triclinic Ag2Mo2O7, F at the O position, crystallographic site 2i, (x, y, z) = (0.17, 0.05, 0.67); r2SCAN with HSE06 band edges (remark: further charges may be stable); emission linewidth at 300 K for hole capture by the 0 charge state 0.55 eV
kesterite-type Ag2ZnGeS4, Sb at the Ge position; r2SCAN with HSE06 band edges; emission linewidth at 300 K for hole capture by the 0 charge state 0.37 eV
BaCuSeF (space group P4/nmm), Ni on Cu's site; r2SCAN with HSE06 band edges; emission linewidth at 300 K for hole capture by the -1 charge state 0.32 eV
Al2 Ca2 Hf2 O9 (space group Pbcn), Sc at the Hf position; r2SCAN with HSE06 band edges; full width at half maximum of the emission band at 300 K for electron capture at charge 0 0.73 eV
NaTa3O8 (space group Ibam), Na on Ta's site, site 8j at 0.24 0.26 0; r2SCAN with HSE06 band edges; full width at half maximum of the emission band at 300 K for electron capture at charge 0 0.67 eV
ordered Mg0.5Zn0.5O (space group Pmc21), Li at the Zn position; DFT-HSE06 (remark: further charges may be stable); full width at half maximum of the emission band at 300 K for electron capture at charge 0 0.66 eV
Sr2BiScO6 (space group P21/c), Mg on Sc's site; r2SCAN with HSE06 band edges (remark: further charges may be stable); full width at half maximum of the emission band at 300 K for electron capture at charge 0 0.59 eV
SrGa2Si2O8 (space group P21/c), P on Si's site, site 4e at 0.45 0.7 0.06; r2SCAN with HSE06 band edges (remark: further charges may be stable); emission linewidth at 300 K for hole capture by the 0 charge state 0.96 eV
cubic SrTiO3 (space group Pm-3m), Ti on Sr's site; DFT-HSE06 (remark: further charges may be stable; The perfect crystal gains by a distortion that a defect or a carrier set off in another calculation, so it is probably unstable at 0 K, and these numbers are for the undistorted form); emission linewidth at 300 K for hole capture by the +1 charge state 0.70 eV
Mg2 O4 Si1 (space group P-3m1), antisite Mg on the Si sublattice; r2SCAN with HSE06 band edges (remark: further charges may be stable); full width at half maximum of the emission band at 300 K for electron capture at charge -1 0.73 eV
trigonal LiNbO3, antisite Nb on the Li sublattice; DFT-HSE06; emission linewidth at 300 K for hole capture by the +3 charge state 0.70 eV
ordered Cd0.5Zn0.5Te (space group P3m1), antisite Te on the Cd sublattice; r2SCAN+rVV10 with HSE06 band edges (remark: further charges may be stable); emission linewidth at 300 K for hole capture by the -2 charge state 0.30 eV